DFT results

Task: estimate the DFT-HSE06 result for Cd₂SbI in I4̄2d.
Answer: frequency of the highest optical mode at Γ in the computed cell 197.1 cm-1